Calculated properties

Q: What does r2SCAN meta-GGA give for MgRu4Ta3 (space group Pmmm)?
A: The optical dielectric constant (real part, 633 nm) is 16 and the imaginary part of the dielectric function at 633 nm is 26.